{"formula": "tetragonal ZrBa₄As₄", "sg": "P4₂/nmc", "xc": "r²SCAN+rVV10", "unit-cell volume [Å³]": 633.1, "number of formula units Z": 2, "volume per atom [Å³]": 35.17}
{"formula": "tetragonal silver aluminum telluride (AgAlTe₂)", "sg": "I4̄2d", "xc": "HSEsol", "cell volume [Å³]": 477.0, "number of atoms in the cell": 16}
{"formula": "rhombohedral PtNi₄Si₃", "sg": "R3", "xc": "RPBE", "volume of the conventional unit cell (hexagonal axes) [Å³]": 297.2, "number of atoms in the cell": 24}
{"formula": "tetragonal PdU₂C₂", "sg": "I4/mmm", "xc": "r2SCAN meta-GGA", "remark": "doubtful", "volume of the unit cell (10 atoms) [Å³]": 159.3, "volume per atom [Å³]": 15.93}
{"formula": "rhombohedral Ga₃AlZn₂Se₈", "sg": "R3̄m", "xc": "HSE06 hybrid DFT", "volume of the conventional unit cell (hexagonal axes) [Å³]": 912.6, "number of formula units Z": 3}
{"formula": "Cd2Zn3O5", "sg": "I-4m2", "xc": "PET-OMat-S (machine-learned potential)", "unit cell volume [Å³]": 281.8, "number of formula units Z": 2}
{"formula": "monoclinic MoSnZrO₆", "sg": "Cm", "xc": "r2SCAN meta-GGA", "volume of the unit cell (Z = 2) [Å³]": 204.0}
{"formula": "monoclinic Pb₄SSeTe₂", "sg": "Pm", "xc": "r²SCAN+rVV10", "unit cell volume [Å³]": 249.8, "number of formula units Z": 1, "volume per atom [Å³]": 31.23}
{"formula": "Sn4S5Te3", "sg": "P3m1", "xc": "r²SCAN+D3(BJ)", "unit cell volume [Å³]": 316.0, "number of atoms in the cell": 12, "volume per atom [Å³]": 26.33}
{"formula": "Mn6Fe3Se10", "sg": "P2", "xc": "r2SCAN meta-GGA", "unit cell volume (19 atoms) [Å³]": 477.3, "volume per atom [Å³]": 25.12}
{"formula": "cubic SnHf₃O₈", "sg": "P4̄3m", "xc": "r2SCAN meta-GGA", "unit-cell volume [Å³]": 131.2, "number of formula units Z": 1, "volume per atom [Å³]": 10.93}
{"formula": "BaZnAl3", "sg": "I4mm", "xc": "MS-PBEl", "cell volume V [Å³]": 228.8, "number of atoms in the cell": 10}
{"formula": "LaGaO3", "sg": "Pm-3m", "xc": "MACE-MPA-0 (machine-learned potential)", "cell volume V (5 atoms) [Å³]": 59.86, "volume per atom [Å³]": 11.97}
{"formula": "monoclinic AlGaBi₂O₆", "sg": "Cm", "xc": "r²SCAN+rVV10", "cell volume [Å³]": 245.6, "number of formula units Z": 2}
{"formula": "trigonal ReMoS₃Se", "sg": "P3m1", "xc": "PBE+D3(BJ)", "conventional cell volume (Z = 1) [Å³]": 106.7, "volume per atom [Å³]": 17.78}
{"formula": "YBi2ScO6", "sg": "P1", "xc": "LAK", "volume of the conventional unit cell [Å³]": 313.5, "number of formula units Z": 2}